r²SCAN predicts that RhPd3 in I4/mmm has a unit cell volume (8 atoms) of 118.1 Å³ and a volume per atom of 14.76 Å³. r²SCAN+rVV10 predicts that Zn3Sn2P4Te in I-4m2 has a unit cell volume (Z = 2) of 467.6 Å³. SevenNet-0 (machine-learned potential) gives CuPtF6 in P-1 (remark: doubtful) a unit cell volume of 208.3 Å³, a number of formula units Z of 2 and a volume per atom of 13.02 Å³. GGA-PBEsol predicts that Y3ScCu4Si4 in C2/m has a unit cell volume of 416.8 Å³, a number of atoms in the cell of 24 and a volume per atom of 17.37 Å³. GGA-PBE predicts that B2 NiAl in Pm-3m has a unit cell volume (2 atoms) of 24.24 Å³. r²SCAN predicts that Ca3AgSi3 in C2/m has a unit cell volume of 631.4 Å³, a number of atoms in the cell of 28 and a volume per atom of 22.55 Å³. AM05 gives TlAsCl4 in Cmmm a unit cell volume (Z = 2) of 374.1 Å³ and a volume per atom of 31.17 Å³. GGA-PBEsol predicts that Ga4AlAs2Sb3 in Cm has a unit cell volume (20 atoms) of 522.8 Å³. PET-MAD-S 1.6 (machine-learned potential) predicts that CaGa2Ge in P4/mmm has a unit cell volume (4 atoms) of 79.21 Å³ and a volume per atom of 19.80 Å³. MACE-MPA-0+D3(BJ) (machine-learned potential) predicts that La2Sc2N2O3 in Cm has a unit cell volume of 277.1 Å³ and a number of atoms in the cell of 18. GGA-PBEsol predicts that Ca3SeC3 in P-6m2 has a unit cell volume of 129.8 Å³, a number of atoms in the cell of 7 and a volume per atom of 18.54 Å³. r²SCAN predicts that CsAg3S8 in R-3m has a unit cell volume (hexagonal axes) of 1021 Å³ and a number of formula units Z of 3. EAM (force field) gives TaW2Mo4 in I4mm a unit cell volume (Z = 2) of 224.4 Å³. HSE06 gives IrCuZnGa in I-4m2 a unit cell volume (Z = 2) of 107.7 Å³. rev-vdW-DF2 gives Cd5ZnS4Te2 in Cm a unit cell volume (Z = 2) of 677.5 Å³. SevenNet-0+D3(BJ) (machine-learned potential) predicts that Bi2Sb2SeTe5 in R3m has a unit cell volume (hexagonal axes) of 945.9 Å³ and a number of atoms in the cell of 30. PET-MAD-S 1.6 (machine-learned potential) gives PtSbSe in Pmn2_1 a unit cell volume (Z = 2) of 136.5 Å³. r²SCAN gives Yb2MoN4 in Fddd a unit cell volume (56 atoms) of 797.4 Å³ and a volume per atom of 14.24 Å³. r²SCAN predicts that Ru3Al2Ge4 in Cmcm has a unit cell volume of 543.6 Å³ and a number of formula units Z of 4. GGA-PBE predicts that Y2Co3 in Immm has a unit cell volume (10 atoms) of 176.7 Å³. GGA-PBEsol predicts that MoIr in R-3m has a unit cell volume (hexagonal axes, 6 atoms) of 87.56 Å³ and a volume per atom of 14.59 Å³. PET-OMat-S (machine-learned potential) gives Co in Pm-3n a unit cell volume (8 atoms) of 88.22 Å³. rVV10 predicts that FeSn2C6P6 in P-31m has a unit cell volume of 330.3 Å³ and a number of formula units Z of 1. GGA-PBEsol gives Sr2ErPt4Si3 in P-4m2 a unit cell volume (Z = 1) of 195.3 Å³. r²SCAN predicts that NdCuGa3 in I4mm has a unit cell volume (10 atoms) of 184.4 Å³. GGA-PBEsol predicts that Ge3Si3N8 in R3 has a unit cell volume (hexagonal axes) of 438.3 Å³ and a number of atoms in the cell of 42. MACE-MPA-0 (machine-learned potential) gives MgHgO2 in Amm2 a unit cell volume of 321.9 Å³ and a number of formula units Z of 6. r²SCAN gives Co2NiGa3 in P-3m1 a unit cell volume of 70.92 Å³ and a number of atoms in the cell of 6. r²SCAN predicts that MgAgSb in F-43m has a unit cell volume (12 atoms) of 276.1 Å³. r²SCAN gives Rb2AuAlC6 in Pmm2 a unit cell volume (Z = 1) of 215.9 Å³ and a volume per atom of 21.59 Å³. HSE06 gives RhCoPd2As2 in P-4m2 a unit cell volume (6 atoms) of 86.39 Å³. r²SCAN predicts that YbNiC2 in Amm2 has a unit cell volume (Z = 2) of 95.36 Å³.